tetragonal HfTaZr in P4/nmm, tetragonal; r2SCAN meta-GGA (remark: doubtful); ΔE (vs. P3m1 phase): 48.34 meV/atom